Simulation summary

Q: What does DFT (PBEsol) give for CaMg2N2 [P-3m1] (-0.8% biaxial strain in the (0001) plane)?
A: The average volume per atom is 12.9 A^3/atom.

Q: What does HSE06 hybrid DFT give for Na2GeN2 [Ibam]?
A: The average volume per atom is 13.8 A^3/atom.